DFT results

lutetium platinum carbide (LuPtC2) (P4/nmm) by r2SCAN+rVV10 => average DOS within approximately ±0.2 eV of the Fermi level 0.239 states/eV per atom
intermetallic DyMn2 (Cmcm) by DFT (r2SCAN) => mean atoms-in-molecules (AIM) basin volume for Dy 18.5 Å³, mean atoms-in-molecules (AIM) basin volume for Mn 19.9 Å³